Crystal & Symmetry & Theory & Remark & Result \\
\hline
Mn$_{3}$Sn & No. 223 & r2SCAN & not the ground state & cell volume V (8 atoms) 134.8 Å³ \\
AuNiPdSn & P3m1 & SevenNet-l3i5 (machine-learned potential) & - & cell volume V 75.62 Å³; number of formula units Z 1 \\